| crystal | symmetry | system | functional | remark | result |
|---|---|---|---|---|---|
| interface of Al0.375In0.625P with Al0.6875In0.3125P, pseudomorphic on GaAs(001) | - | - | HSE06 + SOC | - | electron barrier from the first layer into the second -0.258 eV; hole barrier from the first layer into the second 0.159 eV; calculated first layer's gap 2.19 eV; calculated second layer's gap 2.09 eV |
| CuAsN2 | Fdd2, #43 | I-42d order | DFT (PBEsol) | - | reflectance at 589 nm 32.55 %; refractive index at 589 nm 3.098; extinction coefficient at 589 nm 1.256; refractive index at 193 nm 2.269; extinction coefficient at 193 nm 1.329 |
| Ho3GaS6 | Cmc21, #36 | - | DFT (r2SCAN) | 4f levels left out | energy above hull 0.0 meV/atom; density 5.59 g/cm³ |
| Sr2VF7 | P21/c, #14 | - | r2SCAN+U shifted to the HSE06 gap | - | onset of direct absorption at 1 per μm 7.35 eV; calculated onset above band gap 2.91 eV; onset of direct absorption at 10 per μm 8.20 eV; direct absorption at 589 nm 0.00 per μm; efficiency of an ideal solar cell 0.5 μm thick by direct absorption 0.0 % |
| PtPd2Al | Fmmm, #69 | Ni replacing Al (Ni_Al), 1 in 8 | r2SCAN+rVV10 | - | density of states within about 0.4 eV of the Fermi level 0.652 states/eV per atom; spin polarisation near the Fermi level -10.18 %; net spin moment of the cell 1.786 μB; largest spin moment on one atom 1.178 μB |
| Chevrel-phase SmMo6Se8 | - | - | DFT (r2SCAN) | - | colour CIELAB (L*) 71; colour CIELAB (a*) 0.00; colour CIELAB (b*) 0.00; colour CIELAB (C*) 0.00 |
| SrBi2O4 | C2/m, #12 | +1.5% biaxial strain in the (100) plane | PET-OMAD-S+D3(BJ) (machine-learned potential) | - | volume 16.8 Å³ per atom |
| SrRhAg2F8 | I-4m2 | at 6 GPa | DFT (PBEsol) | - | net moment 0.08 μB per atom |
| Na2ThBr6 | Pnnm, #58 | - | r2SCAN+rVV10 | - | volume 32.9 Å³ per atom |
| Au4Zn2Al | I4/mmm | +2.4% biaxial strain in the (001) plane, other dimensions held | SCAN+rVV10 | - | density of states within about 0.2 eV of the Fermi level 0.287 states/eV per atom |
| YZnSi | P-6m2, #187 | - | DFT (r2SCAN) | - | net moment 0.00 μB per atom |
| MnSbSe4 | C2/m | at 300 K | r2SCAN+rVV10 | - | median speed (heat carriers along the worst direction) 1.2 km/s; median lifetime (heat carriers along the worst direction) 61 ps |